RbCo2PdBr8 (P-1, No. 2) / r2SCAN+U+rVV10 / formation energy -0.7 eV per atom
HfFeGe (P-62m) / DFT (r2SCAN) / formation energy -0.5 eV per atom
Li2AgPtF8 (Cmmm, No. 65) / DFT (r2SCAN) / formation energy -2.1 eV per atom
Zr6Ta2NbC2N7 (P6_3mc, No. 186) / DFT (r2SCAN) / formation energy -1.6 eV per atom
In2Ga2BAs5 (I-4m2, No. 119) / DFT (PBEsol) / formation energy 0.0 eV per atom
Ba2PtAuIn4 (Amm2) / DFT (r2SCAN) / formation energy -0.7 eV per atom
HfNi3Zn9 (C2/m, No. 12) / DFT (r2SCAN) / formation energy -0.2 eV per atom
BaPd3Si2 (P6/mmm, No. 191) / DFT (r2SCAN) / formation energy -0.7 eV per atom
Ba2CuPoO6 (Fm-3m, No. 225) / DFT (r2SCAN) / formation energy -1.8 eV per atom
CaCuN (P4/mmm, No. 123) / DFT (r2SCAN) / formation energy -0.6 eV per atom
Ag3NiSb3S8 (R-3m, No. 166) / DFT (r2SCAN) / formation energy -0.2 eV per atom
ReCo3Al4 (R-3m, No. 166) / DFT (r2SCAN) / formation energy -0.4 eV per atom